At the r2SCAN level, NiLu (Cmcm, no. 63) shows a net moment per formula unit of 0.00 μB.
According to HSEsol, AgCuMnSiTe4 (I-4) (remark: another spin order may be lower) has a total spin moment per formula unit of 5.00 μB.
At the r2SCAN level, PtRhCr (I4mm, no. 107) shows a magnetic moment per formula unit of 0.00 μB.
At the r2SCAN level, V2NiRb4O6 (C2/m, no. 12) (remark: another spin order may be lower) shows a net magnetic moment of 4.00 μB/formula unit.
At the r2SCAN+U+rVV10 level, MoNbCl6 (P1, no. 1) (remark: the magnetic order is undecided) shows a net magnetic moment of 0.00 μB per formula unit.
At the r2SCAN level, Os3WTa2 (P6_3/mmc, no. 194) shows a net moment of 0.00 μB/formula unit.
According to r2SCAN, Ni3Ba3As4 (C2, no. 5) has a magnetic moment per formula unit of 0.00 μB.
According to AM05, AlCoRuTa (Pmmm, no. 47) (remark: another spin order may be lower) has a total magnetic moment of 0.56 μB per formula unit.
At the r2SCAN level, AlScCO (R-3m, no. 166) shows a net magnetic moment per formula unit of 0.00 μB.
According to PBE+U, CoBiCa3O6 (R-3c, no. 167) has a magnetic moment of 0.00 μB per formula unit.
According to r2SCAN, Zr3Ti2Si3 (Pnma) has a net magnetic moment per formula unit of 0.00 μB.
At the r2SCAN+rVV10 level, L10 NiFe (P4/mmm) shows a total magnetic moment per formula unit of 3.53 μB.
At the PBEsol level, NbRuO4 (Cmmm, no. 65) shows a magnetic moment of 0.17 μB per formula unit.
According to r2SCAN+rVV10, InCaN (Cmcm, no. 63) has a magnetic moment of 0.00 μB/formula unit.
According to r2SCAN, ZrPtBa3Se2S4 (P2_1/c, no. 14) has a net magnetic moment of 0.00 μB per formula unit.
At the r2SCAN level, SrRhF6 (P-1) (remark: the magnetic order is undecided) shows a magnetic moment per formula unit of 1.00 μB.
At the r2SCAN level, CaB6 (Pm-3m, no. 221) shows a magnetic moment per formula unit of 0.00 μB.
According to r2SCAN, Mn2Cu3Ca4O4S4 (Ibam, no. 72) has a magnetic moment of 0.00 μB/formula unit.
According to r2SCAN, CuCs2F8 (C2/m, no. 12) has a net moment per formula unit of 1.00 μB.
According to r2SCAN, CuNiCa3 (P2_1/m, no. 11) has a net magnetic moment of 0.00 μB per formula unit.
According to r2SCAN, ThSbSe (P4/nmm, no. 129) has a total spin moment of 0.00 μB/formula unit.
At the r2SCAN+U level, Fe4La2Ra2O11 (Cmmm, no. 65) shows a magnetic moment per formula unit of 0.00 μB.
According to r2SCAN, Co3CuS8 (R-3, no. 148) has a net moment of 2.00 μB/formula unit.
At the r2SCAN level, ZnNi3Ta2 (P6_3/mmc, no. 194) shows a net moment of 1.77 μB/formula unit.
According to r2SCAN, WZr2HfC4 (P6_3/mmc, no. 194) has a total magnetic moment of 0.00 μB/formula unit.
According to r2SCAN+rVV10, Na2TeO2F4 (P4_2/mnm, no. 136) has a magnetic moment per formula unit of 0.00 μB.
According to r2SCAN+U+rVV10, NiNa2Cl5 (P2_1/m, no. 11) has a magnetic moment of 0.00 μB per formula unit.
According to r2SCAN+rVV10, VTe2 (P-1, no. 2) has a magnetic moment per formula unit of 2.0 μB.
At the r2SCAN+rVV10 level, Mg2CdTe3 (P42/mmc) shows a magnetic moment of 0.00 μB per formula unit.
According to PBE, Bi2MnCa (P4/nmm, no. 129) (remark: not the ground state) has a magnetic moment of 3.72 μB per formula unit.
According to r2SCAN, GdKTe4 (P4/nbm, no. 125) has a net moment of 0.00 μB per formula unit.
According to LDA, FeAuO2 (C2/m, no. 12) has a magnetic moment per formula unit of 0.00 μB.